Calculated properties

## C13H9Cl2N5 in #2
r²SCAN+rVV10 results
cell volume V: 622.3 Å³
number of atoms in the cell: 58